Calculations on Al4Ga3Zn2 (C2/m) with r²SCAN yield an ε2^inter(0.5 eV) of 223, an ε2^inter(0.75 eV) of 86, an ε2^inter(1 eV) of 41, an ε2^inter(1.25 eV) of 30, an ε2^inter(1.5 eV) of 40 and an ε2^inter(2 eV) of 28.
Calculations on the (01-13) face of Mo4Nb3Ti2 (P-3m1) with r2SCAN+rVV10 yield a work function φ of 3.79 eV.
With HSE06+D3(BJ), we obtain for a carbon dopant on a sulfur site (CS) in tungstenite (tungsten disulfide) (P63/mmc) (1 in 16) a substitution energy of 4.42 eV.
With r²SCAN, we obtain for MnNi15 (Pm-3m) a density of electronic states g(E) within roughly 0.4 eV on either side of the Fermi level of 1.375 states/eV per atom, a spin polarization ratio near the Fermi energy of -69.39 % and a largest on-site spin moment of 3.681 μB.
With rev-vdW-DF2+SOC, we obtain for Sn4CoMn3 (P4/mmm) a density of electronic states g(E) within roughly 0.2 eV on either side of the Fermi level of 0.691 states/eV per atom, a largest on-site spin moment of 3.101 μB and a max. abs. orbital moment on a single atom of 0.047 μB.
In the lab, K2Mo3O10 (C2/c) shows a density of 3.6 g/cm³ (single crystal, experimental density, direct density measurement). With r²SCAN, we obtain for K2Mo3O10 (potassium trimolybdate) (C2/c) an elastic shear modulus of 10.2 GPa, a tensile modulus of 26.8 GPa, a negative ratio of transverse to axial strain of 0.32, a mass per unit volume of 3.58 g/cm³, a B of 23.8 GPa and an AU of 1.5.
With HSEsol, we obtain for InCd2Mg6Se9 (P1) a calculated VBM–CBM gap of 1.40 eV.
Calculations on SnTlKF6 (P-31c) with r²SCAN yield a hull distance of 31 meV/atom, a cohesive energy of the solid of 3.97 eV atom⁻¹, a mass per unit volume of 4.56 g/cm³ and a formation energy with SOC of -2.670 eV atom⁻¹.